First-principles data

[MS-B86bl] dimanganese arsenide (Mn₂As) (P4/nmm): net moment = 1.73 μB per atom
[r2SCAN] Y₄Rh₂Pd intermetallic (R3̄m): permittivity at 633 nm (ε1) = -4.3, permittivity at 633 nm (ε2) = 16
[r²SCAN + spin-orbit coupling] SrGeWO₆ (P312), conduction electrons: Seebeck coefficient at 900 K (doping 1e+18 per cm³) = -660 μV/K, Seebeck coefficient at 900 K (doping 1e+19 per cm³) = -462 μV/K, Seebeck coefficient at 900 K (doping 1e+20 per cm³) = -268 μV/K, Seebeck coefficient at 900 K (doping 1e+21 per cm³) = -94 μV/K
[r²SCAN+rVV10] In(101) on SiO2(110) (rutile structure) (remark: this method failed a lab check: a work of adhesion's change between two substrates): work of separation = 0.58 J/m², work of adhesion (at most twice the metal's surface energy) = 0.58 J/m², contact angle = 83 degrees [experimental value: In on SiO2: work of adhesion 0.208 J/m² (429 K, liquid metal, in ultrahigh vacuum, sessile drop)]
[DD-RSH-CAM+SOC] C₂₂H₁₂Se₄ (P1̄), cell parameters taken from C₂₂H₁₂S₄: calculated band gap = 2.67 eV
[r2SCAN] Sc₂PdPt₂Zn intermetallic (Ibam): electrons per atom (filled shells, Sc 3d) = 1.7, band centre from the Fermi level (filled shells, Sc 3d) = -2.61 eV, electrons per atom (filled shells, Pd 4d) = 9.4, band centre from the Fermi level (filled shells, Pd 4d) = -2.98 eV, electrons per atom (filled shells, Pt 5d) = 9.1, band centre from the Fermi level (filled shells, Pt 5d) = -3.67 eV
[r2SCAN] MgCd3O4 (P-43m), self-trapped electron (remark: no self-trapped carrier was found): trapping energy = 0.00 eV
[r2SCAN] NbNi₈RhAl₂ intermetallic (P4/mmm): log moment slope with log volume = 1.67, hydrostatic bulk modulus = 214 GPa
[r2SCAN] cesium indium oxide CsInO₂ (I4̄2d): volume = 21.0 Å³ per atom
[r2SCAN] Y₄AgAl intermetallic (P4/mmm): mean Bader charge (Y) = 0.98 e, mean Bader charge (Ag) = -1.75 e, mean Bader charge (Al) = -1.78 e
[r2SCAN] Mn2Fe4Ga2C (P4/mmm): colour CIELAB (L*) = 78, colour CIELAB (a*) = 0.00, colour CIELAB (b*) = 7, colour CIELAB (C*) = 7
[r²SCAN with HSE06 band edges] tetragonal SiS2 (I-42d), B on Si's site (remark: further charges may be stable): emission width at 300 K (electron capture at charge 0) = 0.47 eV
[r2SCAN] TaNbC (C2/m): field gradient Vzz (Ta) = -7.99 ×10²¹ V/m², field gradient's asymmetry (Ta) = 0.10, quadrupole coupling size (Ta) = 612 MHz, highest NQR line (Ta) = 131 MHz, field gradient Vzz (Nb) = -3.10 ×10²¹ V/m², field gradient's asymmetry (Nb) = 0.16
[HSE06] Ba2ZnSi2O7 (C2/c), (001) surface, ending in half a plane of ZnO over O, from the bulk band edges: surface electron affinity = 1.85 eV
[r²SCAN+rVV10] CaSnO₃(101̄4) (R3̄) with a Co₂FeGa(110) (Fm3̄m) overlayer: shortest distance across = 1.99 Å, interface dipole = 0.48 eV
[r2SCAN] silver zinc gallium selenide AgZn₂GaSe₄ (Pm): elastic constant (C11) = 106 GPa, elastic constant (C12) = 34.9 GPa, elastic constant (C13) = 40.6 GPa, elastic constant (C22) = 88.0 GPa, elastic constant (C23) = 42.6 GPa, elastic constant (C33) = 85.4 GPa
[HSE06] SrEuNbVO₆ (P1): calculated least direct gap = 0.64 eV
[r²SCAN+U] tin vanadium fluoride SnVF₄ (C2/c): electron mass (at 3° from c) = 0.80 m_e, electron mass (at 3° from the normal to the bc plane) = 1.0 m_e, electron mass (along b) = 1.8 m_e
[r²SCAN + spin-orbit coupling] rhodium sulphate (Rh₂(SO₄)₃) (R3̄), holes (remark: The holes are so heavy that they may hop rather than move in bands, which the calculation assumes): highest power factor over relaxation time (300 K) = 3.9 ×10¹⁰ W/(m K² s), highest power factor over relaxation time (600 K) = 4.3 ×10¹⁰ W/(m K² s), highest power factor over relaxation time (900 K) = 4.6 ×10¹⁰ W/(m K² s)
[HSEsol] TaNb2WC4 (R3m), (11-20) surface, 6.3 Å film: calculated band gap = 0.00 eV
[r2SCAN] lanthanum cobalt germanide LaCoGe₃ (I4mm), (0 0 1) slab, terminated by La over Ge: work function = 2.66 eV
[r2SCAN] yttrium cobalt germanide YCoGe₂ (Cmcm), (1 3 1) slab, terminated by Co over Ge: outer atoms move out from slab middle (Co) = -0.57 Å
[r²SCAN+rVV10] yttrium palladium antimonide Y₆PdSb₂ (P6̄2m): states at Fermi level with spin-orbit coupling = 0.61 per eV per atom
[r²SCAN+rVV10] cesium barium bromide Cs₅BaBr₆ (C2/m): energy of formation = -1.96 eV per atom